First-principles data

C12H14Cl2N2OS (P-1, #2); r2SCAN+rVV10; energy above hull (E_hull): 233 meV atom⁻¹; cohesive energy: 4.65 eV/atom; density ρ: 1.51 g/cm^3
Sr3ZnNb2O9 (P-3m1, #164); DFT (r2SCAN); energy above hull (E_hull): 0.0 meV atom⁻¹; cohesive energy: 6.02 eV/atom; density ρ: 5.63 g/cm^3; vs experimental value: density = 5.667 g/cm³ (1:2 ordered hexagonal perovskite, theoretical density from lattice parameters)
Li2MnGeCl6 (R3, #146); r2SCAN+U; energy above hull (E_hull): 48 meV atom⁻¹; density ρ: 2.75 g/cm^3
AgPuBr4 (C2/m, #12); r2SCAN+rVV10; energy above hull (E_hull): 46 meV atom⁻¹; cohesive energy: 3.52 eV/atom; density ρ: 6.00 g/cm^3; formation energy with SOC: -1.369 eV/atom
UTaO5 (P222_1, #17); r2SCAN+U; energy above hull (E_hull): 20 meV atom⁻¹; density ρ: 8.41 g/cm^3
In(O2)F4 (C2/m); r2SCAN+rVV10; energy above hull (E_hull): 38 meV atom⁻¹; cohesive energy: 3.33 eV/atom; density ρ: 4.41 g/cm^3
SrCl2F2 (C2/m); DFT (r2SCAN); energy above hull (E_hull): 100 meV atom⁻¹; cohesive energy: 3.72 eV/atom; density ρ: 2.95 g/cm^3
Ba2YCu3O6F (Pmmm, #47); DFT (r2SCAN); energy above hull (E_hull): 65 meV atom⁻¹; cohesive energy: 5.12 eV/atom; density ρ: 6.26 g/cm^3
NaEu(SeO4)2 (P-1); DFT (r2SCAN); energy above hull (E_hull): 0.0 meV atom⁻¹; cohesive energy: 4.11 eV/atom; density ρ: 4.61 g/cm^3
PbHfCl6 (P-31c, #163); r2SCAN+rVV10; energy above hull (E_hull): 15 meV atom⁻¹; cohesive energy: 4.10 eV/atom; density ρ: 4.14 g/cm^3; formation energy with SOC: -1.848 eV/atom
CaScMo2O8 (I-4, #82); r2SCAN+U; energy above hull (E_hull): 64 meV atom⁻¹; density ρ: 4.74 g/cm^3
YCuS2 (P2_1/c, #14); DFT (r2SCAN); energy above hull (E_hull): 0.0 meV atom⁻¹; cohesive energy: 5.09 eV/atom; density ρ: 4.84 g/cm^3